Computed values

Be4CN [R-3m]; DFT-r2SCAN; M_tot 0.00 μB per formula unit
Sc4Zn2In5 [P2/m]; DFT-r2SCAN; net moment 0.49 μB/formula unit
Ti4Ga5Al [P4/m]; DFT-r2SCAN; net magnetic moment 0.00 μB/formula unit
Tm6YS8 [Fm-3m]; DFT-r2SCAN (remark: 4f moments left out); net magnetisation per formula unit 0.00 μ_B
Co2Ag5Al [P4mm]; DFT-r2SCAN (remark: another spin order may be lower); net moment per formula unit 2.86 μB
rutile-type iridium oxide; HSE06+D3; magnetic moment 0.94 μB/formula unit
Mn2AlGa [P4/mmm]; WC (remark: other calculations of this phase find no net moment); total magnetic moment per formula unit 4.92 μB
Be3Te2IBr [I-42d]; DFT-r2SCAN; net moment per formula unit 0.00 μB
Cu7Co [Fm-3m]; DFT-PBEsol (remark: not the ground state); total spin moment 0.93 μB/formula unit
Ta2CoB2 [P4/mbm]; DFT-PBEsol (remark: the magnetic order is undecided); net magnetisation per formula unit 0.00 μ_B
Na2SnS3 [C2/m]; DFT-PBEsol; magnetic moment per formula unit 0.00 μB
EuNiGe3 [I4mm]; DFT-r2SCAN (remark: other calculations of this phase find no net moment); total magnetic moment 6.81 μB/formula unit
BaLa2CrO5 [Immm]; r²SCAN+U; total spin moment 0.00 μB per formula unit
HfSi2N4 [R-3m]; DFT-HSE06; net moment per formula unit 0.00 μB
Tl2LuInTe4 [I-42m]; DFT-HSE06; net magnetic moment 0.00 μB per formula unit
CuTi2MoO6 [P-1]; r²SCAN+U; magnetic moment 0.00 μB per formula unit
Zn2ZrTiN4 [Pmc21]; DFT-r2SCAN; net moment per formula unit 0.00 μB
Mn5In2Al [I4/mmm]; DFT-HSE06 (remark: another spin order may be lower); M_tot 17.71 μB per formula unit
NdNiBi [F-43m]; DFT-HSE06 (remark: other calculations of this phase find no net moment); net moment per formula unit 3.17 μB
Re2Os [R3m]; vdW-DF-cx; magnetic moment 0.00 μB/formula unit
Cs2Ni5Mn2Al2O14 [P-1]; r²SCAN+U+rVV10 (remark: the magnetic order is undecided); total spin moment per formula unit 2.0 μB
MgCd3 [Imm2]; DFT-r2SCAN; magnetic moment 0.00 μB/formula unit
TiW2N4 [Pmma]; DFT-r2SCAN; total magnetic moment per formula unit 0.00 μB
EuDyCuS3 [Pnma]; DFT-r2SCAN (remark: 4f moments left out; the magnetic order is undecided); magnetic moment 7.00 μB per formula unit
Ce2AgS4 [Fdd2]; DFT-r2SCAN; total spin moment 1.00 μB per formula unit
BiSb24As7S48 [Cm]; DFT-r2SCAN; total magnetic moment 0.00 μB/formula unit
NH4Mo7S14·3NH3 [P3]; r²SCAN+rVV10; magnetic moment 0.00 μB/formula unit
CsNpBr4 [Cmcm]; r²SCAN+rVV10; magnetic moment per formula unit 0.00 μB
Pt10Au3Hg2B2 [P31m]; DFT (LDA); total spin moment 0.00 μB per formula unit
Ta3Te4 [P63/m]; rev-vdW-DF2; total magnetic moment 0.00 μB per formula unit
Li4PbSb2 [R-3m]; DFT-r2SCAN; magnetic moment per formula unit 0.00 μB
full-Heusler FeCo2Ge; BLYP; total spin moment 5.35 μB/formula unit